C2Mg2O3Si2 [P-3m1, #164] by r²SCAN -> magnetic moment 0.00 μB per formula unit
Li3N3O2P2 [P2_1, #4] by r²SCAN -> total spin moment per formula unit 0.00 μB
GeS4Zn2 [I-4, #82] by r²SCAN -> net moment 0.00 μB/formula unit
CuNi2Sr2 [P-3m1, #164] by r²SCAN -> total magnetic moment per formula unit 0.00 μB
BaCdSiS4 [Ama2] by r²SCAN -> total spin moment per formula unit 0.00 μB
C2CdMg2Ti3 [P3m1, #156] by r²SCAN -> net moment 0.00 μB/formula unit
As2CrNi [P-3m1, #164] by r²SCAN -> total spin moment 0.00 μB/formula unit
Ni5VZn4 [P4/mmm, #123] by r²SCAN -> total spin moment 0.00 μB/formula unit
GaMn2Zn [P4/mmm, #123] by r²SCAN -> net magnetic moment 0.00 μB per formula unit
Li6O48Sb17Ta [C2/m, #12] by HSE -> total spin moment 0.00 μB/formula unit
laurionite-type BrHOPb by r²SCAN -> magnetic moment per formula unit 0.00 μB
As2LaLiRh2 [P-3m1, #164] by r²SCAN -> total magnetic moment 0.00 μB per formula unit
GaMnPd [I4mm, #107] by r²SCAN -> magnetic moment 4.34 μB/formula unit
AgAl2Li [P4/mmm, #123] by r²SCAN -> magnetic moment per formula unit 0.00 μB
B3BaF12 [P6_3/m, #176] by r²SCAN -> net moment 1.00 μB per formula unit
Ba3CdO12Zr4 [R3, #146] by r²SCAN -> net magnetic moment 0.00 μB per formula unit
As4Ca4Sn [P2_12_12_1, #19] by r²SCAN -> magnetic moment 0.00 μB per formula unit
rock-salt CaS by rev-vdW-DF2 -> total spin moment per formula unit 0.00 μB
Fe2Au3Ni3 [P-4m2] by GGA-PBEsol (remark: another spin order may be lower) -> magnetic moment 8.36 μB per formula unit
Cs5PtAu3 [Aea2] by r²SCAN -> net magnetic moment per formula unit 0.00 μB
NiP4Pd [P2_1/c, #14] by r²SCAN -> total magnetic moment 0.00 μB per formula unit
HgMgO2 [R-3m, #166] by r²SCAN+rVV10 -> magnetic moment 0.00 μB per formula unit
Ag4(S2O7)(SO4) [P1] by r²SCAN+rVV10 -> magnetic moment 0.00 μB/formula unit
BSZr2 MAX phase by GGA-PBEsol -> total magnetic moment 0.00 μB per formula unit
FeO9Sr3Tc2 [P-3m1, #164] by r²SCAN+U -> magnetic moment per formula unit 0.00 μB
Ti2RuRhCo2Al2 [P-4m2] by r²SCAN (remark: another spin order may be lower) -> total magnetic moment 1.00 μB/formula unit
Ni3OsP2 [P-4m2] by r²SCAN -> net magnetic moment 0.00 μB/formula unit
CN2Ti3Zr3 [P31m, #157] by BEEF-vdW (remark: another spin order may be lower) -> total magnetic moment per formula unit 1.05 μB
Mg15NbO48Si16 [Cm, #8] by r²SCAN (remark: the magnetic order is undecided) -> magnetic moment per formula unit 1.00 μB
Hf8Se9Si7 [P-4m2, #115] by r²SCAN+rVV10 -> net moment 0.00 μB/formula unit
Co3LuPu4 [I4/mcm, #140] by BEEF-vdW (remark: doubtful; another spin order may be lower) -> total magnetic moment 21.22 μB per formula unit
P5SiTi2V [Pmn2_1, #31] by r²SCAN+rVV10 -> magnetic moment per formula unit 0.00 μB